Formula  Symmetry  Method  Total DOS at the Fermi energy calculated with SOC [per eV per atom]
Fr8I3Br4  C2/m  r2SCAN+rVV10  0.09